Calculated properties

sphalerite-type CdTe (biaxial ε∥ = +1%, (001) plane) was studied in HSE06@PBE, where its calculated Eg^dir equals 1.384 eV. Experiment gives unstrained CdTe (zincblende, F-43m) a band gap of 1.43 eV (298 K).